When an arsenic dopant on an indium site in L12 Ni3In (1 in 8) is calculated with PBEsol, the substitution energy is -0.69 eV.
When In2PbC (P6_3/mmc) (on the lattice of In2SnC) is calculated with HSE06, the density of states within about 0.2 eV of the Fermi level is 0.206 states/eV per atom.
When In substituting for Ir in VIr3 (Pm-3m) (1 in 24) is calculated with HSE06, the substitution energy is 1.52 eV.
When Sc6Ge2CSe3 (C2/m) is calculated with RPBE, the adsorption energy of N by RPBE is -1.05 eV.
When Cs2KUSe4 (P2/m) is calculated with r²SCAN+rVV10, the sizes of spin moments (with spin-orbit coupling, U) is 1.20 μB.
When Sr2BeO3 (Cmce) is calculated with PBEsol, with the gap widened to HSE06's, the electronic permittivity with the gap widened to HSE06's is 3.3 and the static permittivity with the gap widened to HSE06's is 16.4.
When PdPtBr5 (C2/m) is calculated with r²SCAN+rVV10, the formation energy is -0.28 eV per atom.
We ran r²SCAN on Ba3(UO2)2(As2O7)(AsO4)2 (C2/c) and found that its electron density of states mass is 34 m_e, its effective density of conduction states at 300 K is 5.1e+21 per cm³, its distance to the next conduction band is 0.00 eV, its hole mass is 19 m_e, its hole density of states mass is 15 m_e and its effective density of valence states at 300 K is 1.5e+21 per cm³.
When Sr2LaPtO6 (P2_1/c) is calculated with HSE06, the computed least direct gap is 1.01 eV.
We ran r²SCAN+rVV10 on C22H13F (P2_1) and found that its field gradient Vzz (F) is 27.4 ×10²¹ V/m² and its field gradient's asymmetry (F) is 0.20.
When Ta2Mo3 (Fmmm) is calculated with MACE-MPA-0 (machine-learned potential), the lowest optical phonon at the zone centre (negative if imaginary) is 72.57 cm⁻¹.
When Ti3NiIr2In2Ga (Amm2) is calculated with r²SCAN, the electrons per atom (filled shells, In 5s) is 1.1, the band centre from the Fermi level (filled shells, In 5s) is -6.57 eV, the electrons per atom (filled shells, In 5p) is 2.5, the band centre from the Fermi level (filled shells, In 5p) is -3.45 eV, the electrons per atom (filled shells, Ga 4s) is 1.2 and the band centre from the Fermi level (filled shells, Ga 4s) is -7.34 eV.